Ac2ThSc3Bi4Sb2 (C2/m); DFT-r2SCAN; modulus of rigidity (G) 33 GPa; modulus of elasticity 84 GPa
Ti6Ga2N (Fm-3m); DFT-PBEsol (remark: without LO-TO splitting); highest phonon wavenumber at q = 0 (without LO–TO splitting) 591 cm-1
MgZnSe2 (I-42d), F on Se's site, in the growth that favours it most; r²SCAN+rVV10 with HSE06 band edges; formation energy with the Fermi level at midgap 1.28 eV
Mg5AgAu6 (Immm); DFT-r2SCAN; Fermi-level DOS projected onto Ag 4d orbitals (per eV per Ag atom) 0.037; Fermi-level DOS projected onto Au 5d orbitals (per eV per Au atom) 0.046
Hf3Bi2Sb (Cmcm); DFT-r2SCAN; average volume per atom 24.0 Å³ per atom
Sc4Ir5Zn (P4/mmm); DFT-r2SCAN; Im ε_inter at ħω = 0.5 eV 43; Im ε_inter at ħω = 0.75 eV 50; Im ε_inter at ħω = 1 eV 59; Im ε_inter at ħω = 1.25 eV 35; Im ε_inter at ħω = 1.5 eV 23; Im ε_inter at ħω = 2 eV 14
Ba2ZnZrS5 (Cmc2_1), hole-type charge carriers; HSE06 with spin–orbit coupling; maximum PF/τ at room temperature 7.2 ×10¹⁰ W/(m K² s); maximum PF/τ at 900 K 22 ×10¹⁰ W/(m K² s)
NaGeP (R3m); r²SCAN+rVV10; hull distance 0.0 meV/atom; E_coh per atom 3.28 eV per atom; density 3.28 g/cm3